First-principles data

1. Mg3RhAg (Cmcm): SCAN density of states within about 0.4 eV of the Fermi energy 0.373 states/eV per atom
2. Tb2PdGe2 (C2/m): r2SCAN meta-GGA (remark: 4f moments left out) maximum atomic magnetic moment μ_max 0.14 Bohr magnetons, spontaneous magnetization 0.06 T, modulus of the electron spin polarization P(EF) 45 %
3. Tb2NiSi3 (P6/mmm): r2SCAN meta-GGA (remark: 4f moments left out) net magnetization 0.00 μ_B/atom
4. NaCd2MnBr8 (P2/m): r2SCAN+U+rVV10 convex hull distance ΔE_hull 76 meV atom⁻¹, mass per unit volume 4.62 g cm⁻³
5. Ta2N (P-31m), dilute solid solution of nickel: r2SCAN meta-GGA (remark: it replaces Ta) enthalpy of solution at saturation 2.36 eV, relaxation volume ΔV_rel -2.4 Å³ per solute atom
6. GeBi2Te4 on MoSe2: r2SCAN+rVV10 with HSE06 band edges conduction band discontinuity ΔEc (positive if higher in GeBi2Te4) -0.887 eV
7. Zr6ZnS2 (Pnnm): r2SCAN meta-GGA density of states at the Fermi energy 0.69 per eV per atom
8. LaCuZn2Al (Imm2): r2SCAN meta-GGA density of states at the Fermi energy 0.63 per eV per atom
9. Ruddlesden–Popper Sr4V3O10, wavelength: 633, thickness: 10: r2SCAN+U, from the optical spectrum free-carrier plasma frequency ωp 1.58 eV
10. CsCr5Se8 (C2/m): r2SCAN meta-GGA mean Cs on-site force constant 31 N/m, mean Cr on-site force constant 155 N/m, mean Se on-site force constant 120 N/m
11. Nb3W5 (Im-3m): r2SCAN meta-GGA 450 nm reflectance 53 %, 550 nm reflectance 54 %, 633 nm reflectance 60 %, 650 nm reflectance 61 %
12. Ca2Hf7O16 (R-3): r2SCAN shifted to the HSE06 gap absorption threshold for vertical transitions at α = 1 μm⁻¹ 6.20 eV, theoretical E_onset − Eg 0.23 eV, absorption threshold for vertical transitions at α = 10 μm⁻¹ 6.57 eV, direct absorption coefficient at 589 nm 0.00 per μm, ideal solar cell efficiency for a 0.5 μm thick absorber with direct absorption only 0.0 %
13. Tb2Ru3Si5 (Ibam): r2SCAN meta-GGA Tb 5d contribution to N(EF) in states per eV per Tb atom 0.15, Ru 4d contribution to N(EF) in states per eV per Ru atom 0.21, Si 3p contribution to N(EF) in states per eV per Si atom 0.090
14. Zr2FeRu (P4/mmm): r2SCAN meta-GGA antiferromagnetic-to-paramagnetic transition temperature 462 K, mean-field transition temperature TMF 617 K, ΘCW 537 K, lowest spin-wave speed c_min 13 km/s
15. Zn2TiO4 (P4322), Al on Zn's site, site 4a at 0 0.24 0, in the growth that favours it most: r2SCAN with HSE06 band edges (remark: further charges may be stable) defect formation energy of the +1 charge state for EF at the valence band edge -3.12 eV, defect formation energy of the 0 charge state for EF at the valence band edge 0.43 eV
16. NaS2 (I-42d), H at an interstitial site: r2SCAN with HSE06 band edges 300 K emission peak width (FWHM) for capture of a CBM electron by the 0 charge state 0.39 eV
17. K2Li2ThSe4 (C2/m): r2SCAN+rVV10 shifted to the HSE06 gap absorption threshold for vertical transitions at α = 1 μm⁻¹ 3.14 eV, theoretical E_onset − Eg 0.20 eV, absorption threshold for vertical transitions at α = 10 μm⁻¹ 3.68 eV, direct absorption coefficient at 589 nm 0.00 per μm, ideal solar cell efficiency for a 0.5 μm thick absorber with direct absorption only 3.4 %
18. La2Ni3AuGe4 (P-4m2): r2SCAN meta-GGA shear modulus 55.1 GPa, Young's modulus 143 GPa, Poisson's ratio 0.30, mass per unit volume 8.72 g cm⁻³, bulk modulus of elasticity 118 GPa, universal anisotropy index A^U 0.38
19. BaPd2GaSn (P4/nmm): r2SCAN meta-GGA Vzz(Ba) -2.49 ×10²¹ V/m², Ba-site field-gradient asymmetry parameter 0.00, Ba quadrupolar coupling magnitude 14.2 MHz, highest nuclear quadrupole resonance frequency of barium 7.09 MHz, Vzz(Ga) 3.63 ×10²¹ V/m², Ga-site field-gradient asymmetry parameter 0.00
20. CdZn2Te3 (Cc), interstitial H, in the growth that favours it most: r2SCAN+rVV10 with HSE06 band edges defect formation energy of the +1 charge state for EF at the valence band edge 1.22 eV, defect formation energy of the -1 charge state for EF at the valence band edge 3.28 eV
21. Pd3Ag (Cmmm), Cd dopant on a Pd site (next to 4 Ag and 8 Pd), 1 in every 27 substituted: r2SCAN meta-GGA energy of substitution -1.10 eV
22. LiSrSb (Pnma), (101) surface, ending in Sb over 2 Sr: r2SCAN+rVV10 direction-averaged surface stress (tensile positive) 0.3 N/m
23. RbBeH3 (P21/c): r2SCAN meta-GGA V/N 15.2 A^3/atom
24. Ni6AlSn (P4/mmm): r2SCAN meta-GGA ρλ product along the least favorable axis 35.5 ×10⁻¹⁶ Ω m²
25. 2D heterostructure antimonene/PtTeSe: HSE06 with r2SCAN's spin-orbit shift theoretical bandgap of PtTeSe 1.13 eV, theoretical bandgap of antimonene 1.47 eV
26. MgZr2Ir3 (P4/mmm): r2SCAN meta-GGA Zr 4d contribution to N(EF) in states per eV per Zr atom 0.61, Ir 5d contribution to N(EF) in states per eV per Ir atom 0.43
27. Zn23Be2S24 (P1): DD-r2SCANH with spin-orbit coupling theoretical energy band gap 3.49 eV
28. TaWNi2B2 (P21/m): r2SCAN meta-GGA bulk modulus B0 312 GPa
29. L12 Fe3Pt (Pm-3m): G₀W₀@PBEsol inelastic lifetime τ of 2 eV electrons from PBEsol-based G0W0 2.0 fs, electron λ_inel (2 eV, G₀W₀ on PBEsol) 0.7 nm, electron λ_inel (5 eV, G₀W₀ on PBEsol) 1.1 nm, quasihole lifetime at 2 eV from one-shot GW on top of PBEsol 2.2 fs, hot-hole inelastic scattering length at 2 eV by G0W0 starting from PBEsol 0.6 nm, majority-to-minority electron IMFP ratio λ↑/λ↓ at 2 eV from G₀W₀ with a PBEsol starting point 25.5
30. Sc17TiB36(11-23) (R-3m): r2SCAN meta-GGA E_surf 2.81 J/m^2
31. La2Pd3AuAs4 (P-4m2): r2SCAN meta-GGA gold 5d occupation number per atom 9.6, centroid of the occupied Au 5d PDOS (EF = 0) -5.23 eV, arsenic 4s occupation number per atom 1.6, centroid of the occupied As 4s PDOS (EF = 0) -11.57 eV, arsenic 4p occupation number per atom 3.6, centroid of the occupied As 4p PDOS (EF = 0) -3.93 eV
32. La2RhAg (P21/m): r2SCAN meta-GGA shortest Ag–Ag bond length 2.88 angstrom, first-neighbor distance r(La–Rh) 2.91 angstrom